Computed values

DFT-PBEsol gives the (110) surface of monoclinic GaAlO3 (C2/m) (5.8 Å film) a surface electron affinity of 4.1 eV.
DFT-PBEsol gives Ta2WN3 (P-6) a phonon-limited resistivity at 300 K of 36 μΩ cm.
TASK gives zinc germanium arsenide (P-4m2) a calculated excess of the least direct gap over the band gap in TASK of 0.02 eV.
Experiment gives FeB (orthorhombic, Pnma) a formation enthalpy of -0.369 eV/atom. DFT-PBE gives iron monoboride (I4<sub>1</sub>/amd) a formation energy of -0.4 eV per atom.